| formula | space group | theory | result |
|---|---|---|---|
| monoclinic Cu5AuAgIn5 | No. 8 | SevenNet-l3i5 (machine-learned potential) | cell volume (24 atoms) 462.0 Å³ |
| ilmenite-type MnGeO3 | No. 148 | r2SCAN | conventional cell volume (hexagonal axes) 313.2 Å³; number of formula units Z 6 |
| tetragonal Ca5Pb4Al | No. 123 | r2SCAN+SOC | cell volume V (10 atoms) 287.6 Å³ |
| monoclinic Li2CdSiS2Se2 | No. 9 | CHGNet 0.3.0 (machine-learned potential) | unit cell volume (Z = 4) 740.7 Å³; volume per atom 23.15 Å³ |
| cubic Zn4TeS3 | No. 215 | Stillinger-Weber (force field) | conventional cell volume 177.1 Å³; number of atoms in the cell 8 |
| MgAgCl3 | R-3 | PET-OMAD-S+D3(BJ) (machine-learned potential) | cell volume V (hexagonal axes) 622.6 Å³; number of formula units Z 6 |
| monoclinic HfTi2PdNi3P4 | No. 6 | PBEsol | unit cell volume (Z = 1) 152.8 Å³ |
| tetragonal MgCdS2 | No. 123 | PBEsol | volume of the conventional unit cell 74.97 Å³; number of formula units Z 1 |